Simulation summary

Mn<sub>2</sub>S<sub>4</sub>Zn(1 1 0) surface (Fd-3m, cubic), top layer half a layer of S, then Mn by DFT (r2SCAN) => electron work function 5.06 eV
Al<sub>12</sub>Ni<sub>7</sub>Y<sub>2</sub> (P-6, hexagonal) by DFT (r2SCAN) => shortest Ni–Al distance 2.36 Å, shortest Y–Al distance 3.06 Å, shortest Y–Ni distance 3.07 Å
Au<sub>6</sub>CrMg (P4/mmm, tetragonal) by DFT (r2SCAN) (remark: metallic, and in good metals electrons carry most of the heat) => ratio of bulk modulus to shear modulus 5.00, longitudinal wave speed c<sub>L</sub> 3.32 km s⁻¹, transverse speed of sound 1.32 km s⁻¹, mean sound speed 1.50 km s⁻¹, Debye characteristic temperature 172 K, κ<sub>ph</sub>,min 0.50 W m-1 K-1
MnO<sub>6</sub>SnTe (P-31c, trigonal), T = 300 K by r2SCAN+U => 100 × F<sub>cubic</sub>/F<sub>harmonic</sub> at classical thermal displacements 13, percentage contribution of four-phonon processes to the scattering of heat-carrying phonons 6, coherences' conductivity κ<sub>C</sub> as a percentage of total lattice thermal conductivity 3
tetragonal CuMnAs(001)/monoclinic HfSe<sub>3</sub>(101) stack by r2SCAN+rVV10 with HSE06 band edges (remark: this method failed a lab check: a barrier's change between two metals on one substrate) => n-type Schottky barrier height 0.78 eV, p-type Schottky barrier height 0.05 eV
LaGe5 (Immm), +1.5% biaxial strain in the (100) plane by DFT (PBEsol) => lowest zone-center optical phonon frequency (negative if imaginary) 77.43 1/cm
CuZn2AlTe4 (I-42m), at 600 K by r2SCAN+rVV10 => single-grain lattice thermal conductivity κ<sub>l</sub> (a axis, 100 nm grain) 2.8 W m-1 K-1, lattice thermal conductivity along the b axis within a single 100 nm grain 2.8 W m-1 K-1, c-axis κ<sub>ph</sub> within one 100 nm crystallite 2.6 W m-1 K-1
Sr3AsN (Pnma), at 300 K by r2SCAN+rVV10 => single-grain lattice thermal conductivity κ<sub>l</sub> (a axis, 100 nm grain) 1.3 W m-1 K-1, lattice thermal conductivity along the b axis within a single 100 nm grain 1.6 W m-1 K-1, c-axis κ<sub>ph</sub> within one 100 nm crystallite 1.4 W m-1 K-1
Ti3ZnGa4 (Pmna) by DFT (r2SCAN) => PDOS(E<sub>F</sub>) of titanium 3d orbitals per eV per atom of Ti 1.02, PDOS(E<sub>F</sub>) of zinc 3d orbitals per eV per atom of Zn 0.010, PDOS(E<sub>F</sub>) of gallium 4s orbitals per eV per atom of Ga 0.013, PDOS(E<sub>F</sub>) of gallium 4p orbitals per eV per atom of Ga 0.13
half-Heusler NiSbTi by B3LYP => Ti spin magnetic moment m<sub>s</sub> 0.78 μB
K<sub>2</sub>O<sub>12</sub>Te<sub>3</sub>Th (Pnma, orthorhombic) by DFT (r2SCAN) => ΔH<sub>f</sub> -1.82 eV atom⁻¹
Ag<sub>9</sub>GaS<sub>6</sub> (P1, triclinic), conduction-band electrons by r2SCAN + spin-orbit coupling (remark: The undoped crystal's own electrons and holes change the coefficient by 10 μV/K or more up to 10¹⁸ per cm³ at 600 K and up to 10¹⁹ at 900 K, and the second set's often at heavier doping and lower temperature too. Those values hang on the gap, and on giving electrons and holes the same relaxation time. r2SCAN usually makes a gap too narrow. HSE06 gives these bands a gap of 0.89 eV) => maximum PF/τ at room temperature 1.3 ×10¹⁰ W/(m K² s), maximum PF/τ at 600 K 3.6 ×10¹⁰ W/(m K² s), maximum PF/τ at 900 K 6.7 ×10¹⁰ W/(m K² s)